DFT results

| crystal | symmetry | method | remark | result |
|---|---|---|---|---|
| Cu3 S3 V1 | #35 | r²SCAN+rVV10 | - | volume of the conventional unit cell 2477 Å³; number of formula units Z 20 |
| In3AlBi4 | P-43m | r²SCAN+rVV10 | - | cell volume V 290.0 Å³; number of formula units Z 1 |
| Cs2 H6 Pd1 | #225 | DFT-PBEsol | - | unit cell volume (Z = 4) 696.8 Å³ |
| MgCrAlO$_{4}$ spinel | #74 | rigid-ion Morse (force field) | - | volume of the conventional unit cell (28 atoms) 273.9 Å³ |
| Se10 Sn3 V2 | #12 | r²SCAN+D3(BJ) | - | unit-cell volume 729.7 Å³; number of formula units Z 2 |
| Co2 Ge3 Ni1 Ti3 | #38 | SevenNet-0 (machine-learned potential) | - | cell volume V 248.9 Å³; number of atoms in the cell 18 |
| HfO2 | Pbca | DFT-PBE | - | conventional cell volume (Z = 8) 316.4 Å³; volume per atom 13.18 Å³ |
| Cu1 In2 | #129 | DFT-PBEsol | - | conventional cell volume (6 atoms) 120.2 Å³; volume per atom 20.03 Å³ |
| Sb4O2S2TeSe | Cm | PET-OMat-S+D3(BJ) (machine-learned potential) | - | cell volume V (Z = 2) 458.6 Å³ |
| Cs2 H2 S1 Se1 | #6 | DFT (LDA) | - | unit cell volume 171.6 Å³; number of atoms in the cell 6 |
| CaMnSiO4(OH) | P212121 | r²SCAN+U | - | unit-cell volume 369.4 Å³; number of formula units Z 4 |
| Hf1 Sc2 Te4 | #65 | hybrid DFT (HSE06) | - | unit-cell volume 386.8 Å³; number of atoms in the cell 14 |
| Ge1 Mn16 Pb1 | #12 | DFT (r2SCAN) | - | conventional cell volume (36 atoms) 408.7 Å³; volume per atom 11.35 Å³ |
| Ti1 W3 | #225 | DFT (r2SCAN) | - | volume of the conventional unit cell 252.4 Å³; number of formula units Z 4 |
| MoTa2VO8 | Cm | DFT-PBE | - | conventional cell volume (Z = 2) 317.4 Å³ |
| Mo1 Sb2 Se1 | #14 | r²SCAN+rVV10 | - | volume of the unit cell 793.6 Å³; number of atoms in the cell 32 |
| methane | #217 | r²SCAN+D4 | doubtful: the pseudopotential, basis or grid may have caused an error | cell volume (10 atoms) 89.00 Å³ |
| Ac4 Cu3 Ir1 O12 | #12 | DFT (r2SCAN) | - | unit cell volume (40 atoms) 506.0 Å³ |
| Au2 Rh1 Y1 | #123 | DFT (r2SCAN) | - | cell volume V 72.44 Å³; number of formula units Z 1 |
| H6 Sr1 V2 | #191 | DFT (r2SCAN) | - | conventional cell volume (9 atoms) 88.02 Å³ |
| Al4 As1 Au3 Ba2 | #115 | HISS | - | cell volume (10 atoms) 226.5 Å³ |
| Cu1 Pd3 Pt2 | #123 | PET-OMat-S (machine-learned potential) | - | cell volume (Z = 1) 88.73 Å³ |
| Lu1 Na1 O2 | #166 | DFT (r2SCAN) | - | cell volume V (hexagonal axes, 12 atoms) 156.7 Å³ |
| VSiC2 | P3m1 | DFT (r2SCAN) | - | unit cell volume 130.8 Å³; number of atoms in the cell 12; volume per atom 10.90 Å³ |
| potassium sodium hexafluorosilicate | #216 | DFT (r2SCAN) | - | unit cell volume (Z = 4) 497.2 Å³; volume per atom 13.81 Å³ |
| Al3 As6 Ga4 Sb1 | #160 | DFT (r2SCAN) | - | unit cell volume (hexagonal axes) 996.5 Å³; number of formula units Z 3; volume per atom 23.73 Å³ |
| Al2 Ni1 Ti1 | #225 | DFT (LDA) | doubtful | unit cell volume 212.3 Å³; number of formula units Z 4 |
| Bi1 Cs1 O3 | #227 | r²SCAN+rVV10 | - | unit cell volume (80 atoms) 1442 Å³ |
| Mo1 O1 Ta1 | #5 | DFT (r2SCAN) | - | unit-cell volume (Z = 44) 1873 Å³ |
| Mg1 Ru1 Si1 | #129 | DFT (r2SCAN) | - | volume of the conventional unit cell 99.96 Å³; number of atoms in the cell 6 |
| LiBaN | Pnma | DFT (r2SCAN) | - | unit cell volume 222.6 Å³; number of atoms in the cell 12 |
| As2 Ba1 Mn1 | #25 | DFT (r2SCAN) | - | cell volume 415.0 Å³; number of formula units Z 4; volume per atom 25.94 Å³ |